PtHf7V8W4O48 (space group P1), (010) surface, on: cation / DFT-r2SCAN / adsorption energy of H2O on a metal or metalloid ion: -1.74 eV / adsorption energy of NH3 on a metal or metalloid ion: -2.60 eV / adsorption energy of H2O on a metal or metalloid ion less that of NH3: 0.85 eV